With LAK, we obtain for CaC2-type barium carbide a unit cell volume (Z = 2) of 141.5 Å³.